With HSE06+D3, we obtain for monoclinic C₆H₁₄Cl₄CoSb₂ [No. 14] a volume of the unit cell of 1435 Å³ and a number of atoms in the cell of 108. Calculations on orthorhombic Li₂Na₂HfTe₄ [No. 21] with GGA-PBEsol yield a volume of the unit cell (Z = 2) of 943.2 Å³ and a volume per atom of 52.40 Å³. Calculations on Tb7NiI12 [R-3] with r2SCAN+rVV10 yield a volume of the unit cell (hexagonal axes) of 2150 Å³, a number of atoms in the cell of 60 and a volume per atom of 35.83 Å³. With LDA, we obtain for geikielite (MgTiO3) [R-3] a volume of the unit cell (hexagonal axes) of 296.2 Å³ and a number of atoms in the cell of 30. Calculations on tetragonal iron [No. 139] with GGA-PBE yield a volume of the unit cell of 21.58 Å³, a number of atoms in the cell of 2 and a volume per atom of 10.79 Å³. Calculations on triclinic SnGeSi₂O₈ [No. 1] with GGA-PBEsol yield a volume of the unit cell of 183.0 Å³, a number of atoms in the cell of 12 and a volume per atom of 15.25 Å³. With GGA-PBEsol, we obtain for La2Ti3MnB4 [C222] a volume of the unit cell (Z = 2) of 311.0 Å³ and a volume per atom of 15.55 Å³. With HSE, we obtain for tetragonal MnAgAu₂S₄ [No. 121] a volume of the unit cell (Z = 2) of 354.2 Å³. Calculations on Nb2O5 [I4/mmm] with GGA-PBEsol yield a volume of the unit cell of 262.8 Å³, a number of atoms in the cell of 14 and a volume per atom of 18.77 Å³. Calculations on monoclinic Ge₂Si₅C₅ [No. 8] with r²SCAN yield a volume of the unit cell of 373.4 Å³ and a number of formula units Z of 2. With r2SCAN+U, we obtain for FeAsO3 [Pnma] a volume of the unit cell of 218.4 Å³ and a number of atoms in the cell of 20. With MACE-MPA-0 (machine-learned potential), we obtain for CoSn4 [Ccce] a volume of the unit cell (20 atoms) of 452.5 Å³. With SOGGA11, we obtain for tetragonal tungsten trioxide [No. 113] a volume of the unit cell (Z = 4) of 230.8 Å³. Calculations on orthorhombic potassium zirconate [No. 62] with HSE yield a volume of the unit cell of 432.2 Å³ and a number of formula units Z of 4. With GGA-PBEsol, we obtain for monoclinic Ag₂PdO₂ [No. 12] a volume of the unit cell (10 atoms) of 132.3 Å³. With GGA-PBEsol, we obtain for monoclinic Ca₂MgC₃N₆ [No. 12] a volume of the unit cell of 312.6 Å³ and a number of atoms in the cell of 24.